Task: estimate the r2SCAN+rVV10 result for RbYHf2O6 (space group P4/mmm).
Answer: unit cell volume 165.7 Å³ and number of atoms in the cell 10